ZnMn4SiC2 (space group P-6m2, no. 187) | DFT-r2SCAN | total magnetic moment 0.00 μB per formula unit
Ga3ScN4 (space group Cmc21, no. 36) | DFT-HSE06 | total magnetic moment 0.00 μB per formula unit
NiNb2Ba (space group Amm2, no. 38) | DFT-r2SCAN | total magnetic moment 0.14 μB per formula unit
TbNaSe2 (space group R-3m, no. 166) | DFT-r2SCAN (remark: 4f moments left out) | total magnetic moment 0.00 μB per formula unit
Mn2NiCa6LiO12 (space group R32, no. 155) | DFT-r2SCAN | total magnetic moment 0.00 μB per formula unit
NiRb2O2 (space group I4/mmm, no. 139) | DFT-r2SCAN (remark: other calculations of this phase find no net moment) | total magnetic moment 2.0 μB per formula unit
MgB12H9 (space group C2/m, no. 12) | DFT-r2SCAN | total magnetic moment 0.00 μB per formula unit
Sr24BiSb7(BO3)8 (space group P-3m1) | r2SCANh | total magnetic moment 0.00 μB per formula unit
NdBCS (space group Cmce, no. 64) | DFT-r2SCAN (remark: 4f moments left out) | total magnetic moment 0.00 μB per formula unit
GaCu3Li2 (space group R-3m, no. 166) | DFT-PBEsol | total magnetic moment 0.00 μB per formula unit
ZnRh2B2 (space group I4/mmm, no. 139) | DFT-r2SCAN | total magnetic moment 0.00 μB per formula unit
AlMn4W (space group F-43m, no. 216) | DFT-HSE06 (remark: doubtful; other calculations of this phase find no net moment) | total magnetic moment 13.29 μB per formula unit
high-temperature hexagonal CuCsCl3 (space group P63/mmc, no. 194) | DFT (LDA) (remark: doubtful: the smearing may have much effect on the result) | total magnetic moment 0.95 μB per formula unit
BaNaTeF (space group P4/nmm, no. 129) | DFT-r2SCAN | total magnetic moment 0.00 μB per formula unit
GdCuGa (space group Pnma) | DFT-r2SCAN | total magnetic moment 7.4 μB per formula unit
HfTeO4 (space group Pca21) | r2SCAN+D4 | total magnetic moment 0.00 μB per formula unit
ZnInO4B (space group Pnma, no. 62) | r2SCAN+rVV10 | total magnetic moment 0.00 μB per formula unit
Pd5Cl14 (space group P-1, no. 2) | r2SCAN+rVV10 | total magnetic moment 0.00 μB per formula unit
RuAg2Br6 (space group R-3, no. 148) | DFT-HSE06 | total magnetic moment 2.00 μB per formula unit
Bi4RuMn (space group P2/m, no. 10) | DFT-PBEsol (remark: not the ground state) | total magnetic moment 2.30 μB per formula unit
NaRbSiO3 (space group Pna21, no. 33) | DFT-r2SCAN | total magnetic moment 0.00 μB per formula unit
SnPbS2 (space group Pmc21, no. 26) | rev-vdW-DF2 | total magnetic moment 0.00 μB per formula unit
Au2PbF8 (space group I422, no. 97) | DFT-HSE06 | total magnetic moment 0.00 μB per formula unit
OsCaSr2O6 (space group P21/c, no. 14) | DFT-r2SCAN | total magnetic moment 0.00 μB per formula unit
Ni4Cu3YO12 (space group Im-3, no. 204) | r2SCAN+U | total magnetic moment 4.0 μB per formula unit
Co2LaAs2 (space group Fmmm, no. 69) | r2SCAN-L (remark: another spin order may be lower) | total magnetic moment 1.78 μB per formula unit
Cu3FeC6N6 (space group P-31m, no. 162) | WC (remark: another spin order may be lower) | total magnetic moment 0.97 μB per formula unit
Ga4Si (space group Pmma, no. 51) | DFT-r2SCAN | total magnetic moment 0.00 μB per formula unit
Au2Th3Ba (space group P4/mmm, no. 123) | DFT-r2SCAN | total magnetic moment 0.00 μB per formula unit
RuP (space group P-1, no. 2) | DFT-r2SCAN | total magnetic moment 0.00 μB per formula unit
Ba2NiOsO6 (space group Fm-3m) | r2SCAN+U | total magnetic moment 4.0 μB per formula unit
WTaYB6 (space group P6mm, no. 183) | DFT-PBE | total magnetic moment 0.00 μB per formula unit